BaIrF6 [R-3m] was studied in GGA-PBEsol, where its total magnetic moment equals 1.00 μB/formula unit.

C6H9PN2 [Cm] was studied in r2SCAN+D4, where its total magnetic moment equals 0.00 μB/formula unit.

Within r²SCAN, Li17Fe6N12 [I222] (remark: the magnetic order is undecided) is found to have a total magnetic moment of 0.02 μB/formula unit.

Within r²SCAN, mawsonite (Cu6Fe2SnS8) is found to have a total magnetic moment of 0.00 μB/formula unit.

Within r2SCAN+rVV10, LaIrI [P-3m1] is found to have a total magnetic moment of 0.00 μB/formula unit.

TlGaSe2 [I4/mcm] was studied in r²SCAN, where its total magnetic moment equals 0.00 μB/formula unit.

Li4MgReO6 [C2] was studied in r²SCAN, where its total magnetic moment equals 0.00 μB/formula unit.

SrPdH2 [P4/mmm] was studied in r²SCAN, where its total magnetic moment equals 0.00 μB/formula unit.

Within r2SCAN+rVV10, Mg(ClO2)2 [P-1] is found to have a total magnetic moment of 0.00 μB/formula unit.

Rb3Mn2Cl2F5 [I4/mmm] was studied in r2SCAN+U, where its total magnetic moment equals 0.00 μB/formula unit.

Within GGA-PBEsol, FeCoPdNi [Pmmm] (remark: another spin order may be lower) is found to have a total magnetic moment of 5.52 μB/formula unit.

Within r2SCANh, Cu2ZnSnTe2Se2 [C2] is found to have a total magnetic moment of 0.00 μB/formula unit.

Within r2SCAN+rVV10, NaTl3V2O6F2 [P-3m1] is found to have a total magnetic moment of 0.00 μB/formula unit.

Within r²SCAN, CaLaNi10 [Pmmm] is found to have a total magnetic moment of 4.24 μB/formula unit.

Within GGA-PBEsol, MgFeIr2 [Fm-3m] is found to have a total magnetic moment of 4.05 μB/formula unit.

Ir2SiB [Pnma] was studied in r²SCAN, where its total magnetic moment equals 0.00 μB/formula unit.